Simulation summary

Crystal  Space group  Case  Method  Result
Sc2Rh5InSi2  P4/mbm  -  r²SCAN  ε′(633 nm) 2.7; imaginary dielectric function ε_2(633 nm) 18
Bi4PoTe4Se  C2/m  -  rev-vdW-DF2  magnetic moment per atom 0.00 μB per atom
Ba2SnSbAs  P21/m  -  r2SCAN+rVV10 shifted to the HSE06 gap  static index of refraction (electronic only) 3.18; high-frequency dielectric constant 10.1; real part of the complex refractive index at 589 nm 3.84; long-wavelength Δn 0.518; birefringence at 589 nm 0.371; absorption threshold for vertical transitions at α = 1 μm⁻¹ 1.32 eV
SrIr6In6  Immm  -  r²SCAN  calculated E_g^SOC 0.00 eV
Rb3ICl2  P-3m1  -  r2SCAN+rVV10  m_n* parallel to the (001) plane 0.43 m₀; effective electron mass in the c direction 0.39 m₀
Cu2Cd0.25Zn0.75GeSe4  I-42m  random mixed crystal  r²SCAN  E_form -0.43 eV per atom
NaNiInCl6  P-31c  -  r2SCAN+U  mean Bader charge on sodium atoms 0.90 e; mean Bader charge on nickel atoms 1.19 e; mean Bader charge on indium atoms 1.76 e; mean Bader charge on chlorine atoms -0.64 e
LiCu2MnCl6  C2/c  -  r2SCAN+U  magnitude of the Cu quadrupole coupling constant 50.0 MHz; Cu NQR frequency ν_NQR (highest line) 26.1 MHz; V_zz at the Mn nucleus 0.32 ×10²¹ V/m²; EFG asymmetry (Mn) 0.15; magnitude of the Mn quadrupole coupling constant 2.58 MHz; Mn NQR frequency ν_NQR (highest line) 0.771 MHz
K2ZrGeS5  Cmc21  -  HSE  calculated E_g 1.78 eV
Ba2Cu2RhO6  C2/m  -  r2SCAN + spin-orbit coupling  spin magnetization 0.22 T
CaYPd4Ga2  P-6m2  -  r²SCAN  intensity reflection coefficient at 450 nm 43 %; intensity reflection coefficient at 550 nm 48 %; intensity reflection coefficient at 633 nm 64 %; intensity reflection coefficient at 650 nm 66 %
TlCoUSe3  Cmcm  -  r2SCAN+rVV10  density-of-states mass of conduction electrons 3.3 m₀; effective density of states in the conduction band at 300 K 1.5e+20 cm⁻³; gap to the next-higher conduction band in the same spin channel 0.00 eV; hole effective mass 4.5 m₀; m_h* (DOS) 3.4 m₀; valence-band effective DOS at 300 K 1.6e+20 cm⁻³